Formula & Symmetry & Method & Unit cell volume (16 atoms) [Å³] & Volume per atom [Å³] \\
\hline
Zn5Be3Te8 & P-4 & HSE06 hybrid DFT & 421.0 & 26.31 \\